formula & space group & theory & share of the equilibrium shape on its main form of face [%] & elongation of the equilibrium shape & sphericity of the equilibrium shape & formation energy of a 5 nm particle [eV per atom] \\
\hline
Ti4KO3N2 & P-6m2 & r2SCAN+rVV10 & 53 & 1 & 0.79 & -2.335 \\